1. C₇H₄N₃OTl in P-1: r2SCAN+rVV10 calculated min. direct gap 2.22 eV, calculated band gap including spin-orbit coupling 1.92 eV
2. CdSe in P3₂21: r2SCAN calculated min. direct gap 0.97 eV; vs observed: CdSe (P63mc): band gap = 1.7 eV (300 K)
3. Hg₃SeTe₂ in C2: r2SCANh calculated min. direct gap 1.56 eV, density 8.27 g/cm³, decomposition energy (negative if stable) 32 meV per atom
4. Rb2Tl2S3 in C2/m: r2SCAN+rVV10 calculated min. direct gap 0.93 eV, calculated band gap including spin-orbit coupling 0.69 eV
5. BBr₂H₂N in Cmc2₁: HSE06 calculated min. direct gap 6.08 eV, calculated band gap including spin-orbit coupling 6.05 eV
6. CeI₆Mg in P-31m: HSE06 calculated min. direct gap 1.60 eV, calculated band gap including spin-orbit coupling 1.41 eV, calculated minimum vertical band gap in the presence of SOC 1.41 eV
7. Ga5As3Te3 in Cm: HSE06 calculated min. direct gap 0.86 eV
8. Li₂Mo₂NpO₁₀ in P-1: HSE06 calculated min. direct gap 3.85 eV
9. BaMgSiS4 in P21/m: r2SCAN calculated min. direct gap 3.08 eV
10. As₂Bi₂Se₃Y₂ in P-3m1: HSE06 calculated min. direct gap 1.56 eV
11. KSe₂Tm in R-3m: HSE06 (remark: 4f levels left out) calculated min. direct gap 3.75 eV, calculated band gap including spin-orbit coupling 2.60 eV
12. C₂₄H₂₂FeN₄O₂ in P-1: HSE06 calculated min. direct gap 4.41 eV, calculated band gap including spin-orbit coupling 4.37 eV